r²SCAN+rVV10 predicts that MnGeSe4 (No. 10) has an energy above the convex hull of 67 meV/atom, a cohesive energy of the solid of 3.48 eV per atom, an electronic density of states at the Fermi level N(E_F) of 0.24 per eV per atom, a Sommerfeld constant without mass enhancement of 3.36 mJ/(mol K²) and a ρ_calc of 5.55 g/cm^3.
r²SCAN+rVV10 predicts that C18H8N4Se2Te2 (No. 2) has an energy above the convex hull of 453 meV/atom, a cohesive energy of the solid of 5.17 eV per atom, an electronic density of states at the Fermi level N(E_F) of 0.05 per eV per atom, a Sommerfeld constant without mass enhancement of 4.1 mJ/(mol K²), a ρ_calc of 2.60 g/cm^3 and a DFT+SOC formation energy of 0.330 eV per atom.
DFT-r2SCAN predicts that D024 HfPd3 has a S_vib(50 K) of 14.0 J/(mol K), a S_vib(100 K) of 51.2 J/(mol K), a S_vib(200 K) of 108.8 J/(mol K), a S_vib(298 K) of 146.4 J/(mol K), a S_vib(600 K) of 214.8 J/(mol K) and a S_vib(1000 K) of 265.2 J/(mol K).
PBEsol+DMFT predicts that ZnRh2Ga (Fm-3m) has an electronic specific-heat coefficient γ of 2.968 mJ/(mol K²).